With PBEsol+DMFT, we obtain for rutile vanadium dioxide (VO2) a Sommerfeld coefficient γ of 21.522 mJ/(mol K²).
Calculations on Ru<sub>2</sub>Co<sub>3</sub>Pd<sub>2</sub> (No. 12) (on the lattice of Fe2Co3Pd2) with PBEsol+DMFT yield a Sommerfeld coefficient γ of 56.133 mJ/(mol K²).
With PBEsol+DMFT, we obtain for Zr4NiP (P4/mcc) a Sommerfeld coefficient γ of 12.738 mJ/(mol K²).
Calculations on rock-salt vanadium nitride (VN) with PBEsol+DMFT yield a Sommerfeld coefficient γ of 5.976 mJ/(mol K²). Measurements on VN (Fm-3m) find a Sommerfeld coefficient of 8.6 mJ/(mol K²) (B1, low-temperature specific heat).